ScZrPd6 (space group Fm-3m) by r2SCAN, harmonic, at constant volume → harmonic heat capacity CV at 298 K (r2SCAN) 191.2 J/(mol K)
Tl2PbNi2O6 (space group C2/m) by r2SCAN+U → E above hull 210 meV atom⁻¹, electronic density of states at the Fermi level N(EF) 0.27 per eV per atom, bare Sommerfeld coefficient 6.9 mJ/(mol K²), ρ_calc 9.15 g/cm3, formation enthalpy with spin-orbit coupling -0.829 eV per atom
V6Mo3Cr (space group P2_1/m) by r2SCAN → E above hull 31 meV atom⁻¹, cohesive energy (E_coh) 4.90 eV per atom, electronic density of states at the Fermi level N(EF) 0.89 per eV per atom, bare Sommerfeld coefficient 21.0 mJ/(mol K²), ρ_calc 7.75 g/cm3
La2Co4InGe3 (space group P-4m2) by r2SCAN → E above hull 137 meV atom⁻¹, cohesive energy (E_coh) 4.45 eV per atom, electronic density of states at the Fermi level N(EF) 0.55 per eV per atom, bare Sommerfeld coefficient 12.9 mJ/(mol K²), ρ_calc 7.64 g/cm3